Within r2SCAN+rVV10, Li₃Tl₂Cd₆InTe₄Se₈ [P2] is found to have a density of 5.54 g/cm³, an energy above competing phases of 47 meV/atom and a cohesive energy of 2.84 eV/atom. Within r2SCAN+rVV10 with HSE06 band edges, the Pt₂Ge (101̄0) (P6̄2m)/BeS (100) (F4̄3m) interface (remark: this method failed a lab check: a barrier's change between two metals on one substrate) is found to have an electron barrier of 2.62 eV and a hole barrier of 1.46 eV. Within r²SCAN, Mg₄PdSn₂ [Cmmm] is found to have an absorption of a small sphere in water (400 to 700 nm) of 14 μm²/μm³ and an absorption of a small sphere in water (700 to 1350 nm) of 6.4 μm²/μm³. Within PBEsol, Sc₂Ag₂Cr₃WO₁₆ [P4̄m2] is found to have a formation energy of -2.0 eV per atom. KTiF₅ [Immm] was studied in LDA, where its lowest optical phonon at the zone centre (negative if imaginary) equals -36.51 cm⁻¹. a TiRhCu(110) slab [I4mm] (thickness t = 11.1 Å) was studied in r²SCAN, where its calculated band gap equals 0.0 eV. WFe₄Ir [F4̄3m] was studied in r²SCAN, where its magnetisation equals 1.42 T and its spin polarisation at Fermi level equals -17 %. Pd4CuSb [C2/m] was studied in r²SCAN, where its formation energy equals -0.3 eV per atom. Y₃IrCu₃ [C2/m] was studied in r²SCAN, where its states at the Fermi level equals 0.59 per eV per atom. Within r²SCAN, Ba₃Fe₂IrO₉ [P3̄m1] is found to have a Curie Weiss temperature of -862 K. Within r²SCAN, Mn₂CoIn [F4̄3m] (-1.5% biaxial strain in (111), no Poisson relaxation) (remark: not the ground state) is found to have a mean distance to the nearest neighbour of 2.631 Å, a shortest distance from In to its first shell of neighbours of 2.641 Å and a longest distance from In to its first shell of neighbours of 2.657 Å. Within PBEsol, Sr₃Ga₂SnPb [Imm2] (at the lattice parameters of Sr₃Ga₂SnGe) is found to have a lowest optical phonon at the zone centre (negative if imaginary) of 42.15 cm⁻¹.